Computed values

Formula  Space group  Theory  Result
Ba4Lu2Ti2O11  Fmm2, orthorhombic  hybrid DFT (HSE06)  cell volume V 1188 Å³; number of formula units Z 4
Na2SrTi3Se6  C2/m, monoclinic  revTPSS  cell volume V (24 atoms) 525.8 Å³
Fe3Rh3SiGe2  P-6, hexagonal  DFT (PBEsol)  cell volume V 122.1 Å³; number of atoms in the cell 9; volume per atom 13.57 Å³
Rb2Al2Sb3  C2/m, monoclinic  r2SCAN+rVV10  cell volume V 948.6 Å³; number of atoms in the cell 28
naldrettite (Pd2Sb)  -  DFT (r2SCAN)  cell volume V (Z = 8) 422.2 Å³; volume per atom 17.59 Å³
Rb2TiHF7  P2_1/m, monoclinic  DFT (r2SCAN)  cell volume V 354.9 Å³; number of atoms in the cell 22
cubic perovskite KMgF3  Pm-3m  DFT (PBE)  cell volume V 66.59 Å³; number of atoms in the cell 5
Cs2Rb4Au2O  I4/mmm, tetragonal  DFT (r2SCAN)  cell volume V 745.0 Å³; number of formula units Z 2
MnAuPaO6  P42nm  r2SCAN+U  cell volume V 231.7 Å³; number of formula units Z 2
Sc2InN3  I4/mmm, tetragonal  MACE-MPA-0+D3(BJ) (machine-learned potential)  cell volume V 140.5 Å³; number of atoms in the cell 12
Ca2MgTe3  Immm, orthorhombic  DFT (r2SCAN)  cell volume V (Z = 2) 366.5 Å³
Ge6SnSi  Pm, monoclinic  RPBE  cell volume V (8 atoms) 210.2 Å³; volume per atom 26.28 Å³
HfSiC2  P3m1  DFT (PBEsol)  cell volume V (Z = 3) 156.8 Å³; volume per atom 13.06 Å³
Pb2Ge2SSe3  Cmmm  PET-OMat-S (machine-learned potential)  cell volume V 417.8 Å³; number of atoms in the cell 16
Na6CuS4  P6_3mc, hexagonal  DFT (r2SCAN)  cell volume V (Z = 2) 458.5 Å³
Pd2BiSn  P-6m2  DFT (PBE)  cell volume V (4 atoms) 87.94 Å³; volume per atom 21.98 Å³